Sr2AlRuO6 (Fm-3m) by r2SCAN => isochoric heat capacity (50 K) 27 J/(mol K), isochoric heat capacity (100 K) 81 J/(mol K), isochoric heat capacity (200 K) 156 J/(mol K), isochoric heat capacity (298 K) 194 J/(mol K), isochoric heat capacity (600 K) 232 J/(mol K), isochoric heat capacity (1000 K) 243 J/(mol K)
ZnY2BaO5 (Pnma) by r2SCAN => isochoric heat capacity (50 K) 34.2 J/(mol K), isochoric heat capacity (100 K) 89.1 J/(mol K), isochoric heat capacity (200 K) 158.4 J/(mol K), isochoric heat capacity (298 K) 188.1 J/(mol K), isochoric heat capacity (600 K) 214.2 J/(mol K), isochoric heat capacity (1000 K) 220.5 J/(mol K)
K2CsSb (Fm-3m) by r2SCAN+rVV10 => isochoric heat capacity (50 K) 65.2 J/(mol K), isochoric heat capacity (100 K) 88.4 J/(mol K), isochoric heat capacity (200 K) 96.8 J/(mol K), isochoric heat capacity (298 K) 98.4 J/(mol K), isochoric heat capacity (600 K) 99.6 J/(mol K), isochoric heat capacity (1000 K) 99.6 J/(mol K)
IrSc2CoO8 (Cmmm) by r2SCAN+U => isochoric heat capacity (50 K) 25 J/(mol K), isochoric heat capacity (100 K) 85 J/(mol K), isochoric heat capacity (200 K) 179 J/(mol K), isochoric heat capacity (298 K) 228 J/(mol K), isochoric heat capacity (600 K) 277 J/(mol K), isochoric heat capacity (1000 K) 292 J/(mol K)
UCa2Tl3Se6 (C2/m) by r2SCAN+rVV10 => isochoric heat capacity (50 K) 151 J/(mol K), isochoric heat capacity (100 K) 236 J/(mol K), isochoric heat capacity (200 K) 281 J/(mol K), isochoric heat capacity (298 K) 290 J/(mol K), isochoric heat capacity (600 K) 298 J/(mol K), isochoric heat capacity (1000 K) 299 J/(mol K)
Sr2NbWN5 (Cmc21) by r2SCAN => isochoric heat capacity (50 K) 36.9 J/(mol K), isochoric heat capacity (100 K) 83.7 J/(mol K), isochoric heat capacity (200 K) 140.4 J/(mol K), isochoric heat capacity (298 K) 171.9 J/(mol K), isochoric heat capacity (600 K) 207.0 J/(mol K), isochoric heat capacity (1000 K) 217.8 J/(mol K)
CrLaSe3 (Pnma) by r2SCAN => isochoric heat capacity (50 K) 40.5 J/(mol K), isochoric heat capacity (100 K) 85.5 J/(mol K), isochoric heat capacity (200 K) 112.0 J/(mol K), isochoric heat capacity (298 K) 119.0 J/(mol K), isochoric heat capacity (600 K) 123.0 J/(mol K), isochoric heat capacity (1000 K) 124.0 J/(mol K)
SrBaGe (Pnma) by r2SCAN => isochoric heat capacity (50 K) 44.1 J/(mol K), isochoric heat capacity (100 K) 64.2 J/(mol K), isochoric heat capacity (200 K) 72.0 J/(mol K), isochoric heat capacity (298 K) 73.5 J/(mol K), isochoric heat capacity (600 K) 74.4 J/(mol K), isochoric heat capacity (1000 K) 74.7 J/(mol K)
Sr3Fe2(SeO3)6 (R-3c) by r2SCAN+U => isochoric heat capacity (50 K) 119 J/(mol K), isochoric heat capacity (100 K) 278 J/(mol K), isochoric heat capacity (200 K) 461 J/(mol K), isochoric heat capacity (298 K) 557 J/(mol K), isochoric heat capacity (600 K) 667 J/(mol K), isochoric heat capacity (1000 K) 702 J/(mol K)
C3H9AlCl3P (P21/m) by r2SCAN+rVV10 => isochoric heat capacity (50 K) 66 J/(mol K), isochoric heat capacity (100 K) 119 J/(mol K), isochoric heat capacity (200 K) 172 J/(mol K), isochoric heat capacity (298 K) 207 J/(mol K), isochoric heat capacity (600 K) 282 J/(mol K), isochoric heat capacity (1000 K) 335 J/(mol K)
TaO5P (P4/n) by r2SCAN => isochoric heat capacity (50 K) 16.1 J/(mol K), isochoric heat capacity (100 K) 44.8 J/(mol K), isochoric heat capacity (200 K) 88.2 J/(mol K), isochoric heat capacity (298 K) 114.1 J/(mol K), isochoric heat capacity (600 K) 150.5 J/(mol K), isochoric heat capacity (1000 K) 164.5 J/(mol K)
KH2PO2 (C2/c) by r2SCAN => isochoric heat capacity (50 K) 31.8 J/(mol K), isochoric heat capacity (100 K) 58.2 J/(mol K), isochoric heat capacity (200 K) 75.0 J/(mol K), isochoric heat capacity (298 K) 87.0 J/(mol K), isochoric heat capacity (600 K) 114.0 J/(mol K), isochoric heat capacity (1000 K) 130.8 J/(mol K)